{"compound": "Mn4Al", "space_group": "P21/m", "method": "r²SCAN", "cell volume [Å³]": 144.9, "number of formula units Z": 2, "volume per atom [Å³]": 14.49}
{"compound": "LiCuO", "space_group": "Cmme", "method": "GGA-PBE", "cell volume [Å³]": 152.9, "number of formula units Z": 4}
{"compound": "In3Al2GaN6", "space_group": "P31m", "method": "PET-OMat-S (machine-learned potential)", "cell volume [Å³]": 161.6, "number of formula units Z": 1, "volume per atom [Å³]": 13.47}
{"compound": "Li2LuBiTe4", "space_group": "P2/m", "method": "PET-MAD-S 1.6 (machine-learned potential)", "cell volume [Å³]": 229.7, "number of atoms in the cell": 8}
{"compound": "monoclinic nickel diphosphide", "space_group": "C2/c", "method": "GGA-PBE", "cell volume [Å³]": 179.3, "number of atoms in the cell": 12}
{"compound": "karrooite (magnesium dititanate)", "space_group": "Cmcm", "method": "r2SCAN+rVV10", "cell volume (32 atoms) [Å³]": 360.6}
{"compound": "TiNb2N3", "space_group": "Cm", "method": "BEEF-vdW", "cell volume (12 atoms) [Å³]": 127.4}
{"compound": "fluorite titanium dioxide", "space_group": "Fm-3m", "method": "GGA-PBEsol", "cell volume [Å³]": 109.6, "number of formula units Z": 4}
{"compound": "LiSnF3", "space_group": "R3m", "method": "r²SCAN", "cell volume (hexagonal axes, Z = 3) [Å³]": 200.9}
{"compound": "trinickel silicide", "space_group": "Pm-3m", "method": "PET-OMat-S (machine-learned potential)", "cell volume [Å³]": 42.87, "number of atoms in the cell": 4}
{"compound": "CuIn2WO4", "space_group": "P2/m", "method": "r²SCAN", "cell volume (80 atoms) [Å³]": 1105}
{"compound": "fcc strontium", "method": "GGA-PBE", "cell volume (4 atoms) [Å³]": 218.9, "volume per atom [Å³]": 54.73}
{"compound": "Bi2PbZrO6", "space_group": "Pmm2", "method": "SCAN", "cell volume [Å³]": 172.3, "number of formula units Z": 1}
{"compound": "ZnTa3B8", "space_group": "P6/mmm", "method": "GGA-PBEsol", "cell volume [Å³]": 109.7, "number of atoms in the cell": 12}
{"compound": "MgCd4Se5", "space_group": "Cm", "method": "DFT-LDA", "cell volume [Å³]": 533.5, "number of formula units Z": 2, "volume per atom [Å³]": 26.67}
{"compound": "Ca4SnPbTe6", "space_group": "C2/m", "method": "optPBE-vdW", "cell volume [Å³]": 808.9, "number of formula units Z": 2, "volume per atom [Å³]": 33.70}
{"compound": "Rh2Sn3Pb", "space_group": "Fmm2", "method": "BEEF-vdW", "cell volume (Z = 4) [Å³]": 512.8}
{"compound": "Y2HfS5", "space_group": "Pnma", "method": "r²SCAN", "cell volume [Å³]": 648.3, "number of formula units Z": 4}
{"compound": "RbTlCuAuI4", "space_group": "C2", "method": "PET-OMat-S (machine-learned potential)", "cell volume [Å³]": 687.2, "number of formula units Z": 2, "volume per atom [Å³]": 42.95}
{"compound": "AgAuZn2", "space_group": "Fm-3m", "method": "r²SCAN", "cell volume [Å³]": 248.5, "number of atoms in the cell": 16}
{"compound": "YGaSn", "space_group": "P6/mmm", "method": "GGA-PBEsol", "cell volume (6 atoms) [Å³]": 137.6}
{"compound": "Ni6GaSi", "space_group": "P4/mmm", "method": "PET-OMat-S (machine-learned potential)", "cell volume [Å³]": 88.41, "number of formula units Z": 1}
{"compound": "ReSTe", "space_group": "R3m", "method": "r2SCAN+rVV10", "cell volume (hexagonal axes) [Å³]": 188.9, "number of atoms in the cell": 9}
{"compound": "In2B6N5P3", "space_group": "P3m1", "method": "HSE", "cell volume (Z = 1) [Å³]": 165.4}
{"compound": "GdNiTl4", "space_group": "Cmcm", "method": "PBE+U", "cell volume [Å³]": 592.3, "number of formula units Z": 4}
{"compound": "Sr16Mn7ZrMo8O48", "space_group": "P-1", "method": "r2SCAN+U", "cell volume [Å³]": 1034, "number of atoms in the cell": 80, "volume per atom [Å³]": 12.92}
{"compound": "K3Sc3NpTe8", "space_group": "R-3m", "method": "r2SCAN+rVV10", "cell volume (hexagonal axes) [Å³]": 1542, "number of formula units Z": 3, "volume per atom [Å³]": 34.27}
{"compound": "MgMn2Se2Te", "space_group": "Imm2", "method": "HSE", "remark": "not the ground state", "cell volume (Z = 2) [Å³]": 341.4}
{"compound": "SiGeC4N8", "space_group": "P-43m", "method": "WC", "cell volume [Å³]": 311.8, "number of formula units Z": 1}
{"compound": "příbramite (CuSbSe2)", "space_group": "Pnma", "method": "r2SCAN+D4", "cell volume [Å³]": 377.0, "number of formula units Z": 4}
{"compound": "Ca2ZrTiO6", "space_group": "Fm-3m", "method": "r²SCAN", "cell volume [Å³]": 506.1, "number of atoms in the cell": 40, "volume per atom [Å³]": 12.65}
{"compound": "V4N", "space_group": "Pm-3m", "method": "DFT-LDA", "cell volume [Å³]": 57.14, "number of atoms in the cell": 5}